First-principles data

When Ca2Ag4GaAl3 (P-4m2) is calculated with DFT-r2SCAN, the ε_2 at 3 eV excluding the intraband (Drude) term is 3.5 and the ε_2 at 5 eV excluding the intraband (Drude) term is 4.7.
We ran rVV10 on F6 Tl1 Zn1 (P-1, No. 2) (remark: doubtful: it relaxed to a cell whose proportions differ from the given one's by over 8%) and found that its N(E) within ~0.2 eV of E_F is 1.024 states/eV per atom, its Hill shear modulus is 15.67 GPa, its Young's modulus (Voigt–Reuss–Hill average) is 39.69 GPa and its ν (Hill average) is 0.267.